Calculated properties

Q: What does r²SCAN give for Zn₃LiTlO₄ (Cm) (same cell size and shape as TlLiCd₃O₄)?
A: The lowest optical phonon at the zone centre (negative if imaginary) is 18.50 cm⁻¹ and the long-wavelength refractive index (mean over directions) is 2.169.

Task: estimate the r²SCAN result for Al₄HgAs₄S (R3m).
Answer: lowest optical phonon at the zone centre (negative if imaginary) 26.95 cm⁻¹

Task: estimate the PET-OMat-S (machine-learned potential) result for Cu₄Hg (I4/m) (+2% strain along the [110] axis, no transverse cell relaxation).
Answer: lowest optical phonon at the zone centre (negative if imaginary) 91.75 cm⁻¹

Q: What does HSE give for In₂Na₂OSe₃ (C2) (same cell size and shape as Na₂Ga₂OSe₃)?
A: The lowest optical phonon at the zone centre (negative if imaginary) is 59.81 cm⁻¹.

Q: What does PET-MAD-S 1.6 (machine-learned potential) give for MoPtAl2 (P4/mmm) (-1% biaxial strain in the (001) plane)?
A: The lowest optical phonon at the zone centre (negative if imaginary) is 115.6 cm⁻¹.

Q: What does PET-OMat-S (machine-learned potential) give for YGa3N4 (R3m)?
A: The lowest optical phonon at the zone centre (negative if imaginary) is 61.33 cm⁻¹.

Task: estimate the SevenNet-0 (machine-learned potential) result for Al₃NiRu₂ (P-3m1) (biaxially strained by +4.5% in the (0001) plane, cell otherwise fixed).
Answer: lowest optical phonon at the zone centre (negative if imaginary) 14.77 cm⁻¹

Task: estimate the GGA-PBEsol result for MgSiO3 (R32) (at 4 GPa).
Answer: lowest optical phonon at the zone centre (negative if imaginary) 228.0 cm⁻¹, mean lattice thermal conductivity at 300 K 19.94 W/(m K), lattice thermal conductivity across the c axis at 300 K 17.86 W/(m K), lattice thermal conductivity along the c axis at 300 K 24.09 W/(m K) and mean lattice thermal conductivity at 300 K with a single isotope of each element 20.19 W/(m K)
Experiment gives MgSiO3 (enstatite, Pbca) at ambient pressure a thermal conductivity of 4.34 W/(m K) (293 K) and a thermal conductivity of 4.47 W/(m K) (293 K).

Task: estimate the PET-MAD-S 1.6 (machine-learned potential) result for ordered Ge₀.₅Si₄.₅C (Pmm2) (+1.6% [100] uniaxial strain).
Answer: lowest optical phonon at the zone centre (negative if imaginary) 88.49 cm⁻¹

Task: estimate the HSE result for CdLi₂GeSe₂S₂ (P1).
Answer: lowest optical phonon at the zone centre (negative if imaginary) 69.60 cm⁻¹

Task: estimate the r²SCAN result for chalcopyrite-type CuPN₂ (-1.2% [001] uniaxial strain).
Answer: lowest optical phonon at the zone centre (negative if imaginary) 116.9 cm⁻¹, mean electronic relative permittivity 6.048, long-wavelength refractive index (mean over directions) 2.459 and birefringence (extraordinary less ordinary index) -0.038

Task: estimate the HSE result for TaAl₂C₃ (P-3m1).
Answer: lowest optical phonon at the zone centre (negative if imaginary) 45.46 cm⁻¹

Q: What does r2SCAN+D3(BJ) give for As₂Se₃ (C2/m) (+3% [100] uniaxial strain)?
A: The lowest optical phonon at the zone centre (negative if imaginary) is 44.82 cm⁻¹.

Q: What does GGA-PBEsol give for PbRbSbCl₆ (P312) (at p = 1.5 GPa)?
A: The lowest optical phonon at the zone centre (negative if imaginary) is -38.33 cm⁻¹, the mean electronic relative permittivity is 3.609, the long-wavelength refractive index (mean over directions) is 1.900 and the birefringence (extraordinary less ordinary index) is -0.161.

Task: estimate the r²SCAN result for Zn₂SnTl₂Te₄ (C2/m).
Answer: lowest optical phonon at the zone centre (negative if imaginary) 25.74 cm⁻¹

Task: estimate the PET-OMAD-S (machine-learned potential) result for TiSe₂ (Pbcn) (-1.6% isotropic strain within the (001) plane).
Answer: lowest optical phonon at the zone centre (negative if imaginary) 70.36 cm⁻¹

Q: What does HSE give for ordered Hg₀.₅Mg₀.₅Se₀.₇₅Te₀.₂₅ (P-4m2) (+0.8% isotropic strain within the (100) plane)?
A: The lowest optical phonon at the zone centre (negative if imaginary) is 19.06 cm⁻¹.

Task: estimate the PET-OMAD-S (machine-learned potential) result for ZrCu2Ga (P4/mmm).
Answer: lowest optical phonon at the zone centre (negative if imaginary) 86.60 cm⁻¹

Task: estimate the r²SCAN result for Pb2MgSn3Se6 (C2/m).
Answer: lowest optical phonon at the zone centre (negative if imaginary) -41.39 cm⁻¹

Task: estimate the r²SCAN result for KBaBO3 (C2/m).
Answer: lowest optical phonon at the zone centre (negative if imaginary) 67.00 cm⁻¹, mean electronic relative permittivity 2.960 and long-wavelength refractive index (mean over directions) 1.721

Task: estimate the PET-OMat-S (machine-learned potential) result for NiPdCaP₂ (I-4m2) (+2.4% [001] uniaxial strain).
Answer: lowest optical phonon at the zone centre (negative if imaginary) 85.75 cm⁻¹

Task: estimate the HSE12 result for In₂Ba₃O₆ (I4/mmm).
Answer: lowest optical phonon at the zone centre (negative if imaginary) 59.17 cm⁻¹

Q: What does r²SCAN give for SnPb₃Se₄ (Cmmm)?
A: The lowest optical phonon at the zone centre (negative if imaginary) is -39.72 cm⁻¹.

Q: What does GGA-PBEsol give for CaC2N2Se2 (C2/c) (+2.4% uniaxial strain along [010])?
A: The lowest optical phonon at the zone centre (negative if imaginary) is 36.10 cm⁻¹.

Task: estimate the r²SCAN result for ordered Ga₀.₇₅Al₀.₂₅Sb (P-43m) (remark: doubtful: the differences between the cells may be largely numerical noise or rounding).
Answer: lowest optical phonon at the zone centre (negative if imaginary) 41.10 cm⁻¹

Task: estimate the r²SCAN result for RhIr₂V (P4/mmm) (-2% isotropic strain within the (110) plane).
Answer: lowest optical phonon at the zone centre (negative if imaginary) 111.8 cm⁻¹

Task: estimate the r²SCAN result for ordered AlP₀.₂₅As₀.₅Sb₀.₂₅ (P-42m).
Answer: lowest optical phonon at the zone centre (negative if imaginary) 92.96 cm⁻¹, mean lattice thermal conductivity at 300 K 45.52 W/(m K), lattice thermal conductivity across the c axis at 300 K 44.60 W/(m K), lattice thermal conductivity along the c axis at 300 K 47.34 W/(m K) and mean lattice thermal conductivity at 300 K with a single isotope of each element 46.66 W/(m K)

Q: What does GGA-PBEsol give for Al₆Cu₅ (Immm)?
A: The lowest optical phonon at the zone centre (negative if imaginary) is 59.01 cm⁻¹.

Q: What does r²SCAN give for Ga₂InB₂P₅ (R3m)?
A: The lowest optical phonon at the zone centre (negative if imaginary) is 53.93 cm⁻¹, the mean lattice thermal conductivity at 300 K is 15.80 W/(m K), the lattice thermal conductivity across the c axis at 300 K is 18.39 W/(m K) and the mean lattice thermal conductivity at 300 K with a single isotope of each element is 16.18 W/(m K).

Q: What does GGA-PBEsol give for InAg₂Ba₂ (Immm)?
A: The lowest optical phonon at the zone centre (negative if imaginary) is 67.63 cm⁻¹, the electron-phonon coupling constant λ is 0.418 and the electrons' mean free path at 300 K is 4.759 nm.

Task: estimate the HSE result for ordered SrMg₀.₅Zn₀.₅ (R3m).
Answer: lowest optical phonon at the zone centre (negative if imaginary) 70.85 cm⁻¹

Task: estimate the GGA-PBEsol result for AuAgTa₁₀ (C2/m).
Answer: lowest optical phonon at the zone centre (negative if imaginary) 36.16 cm⁻¹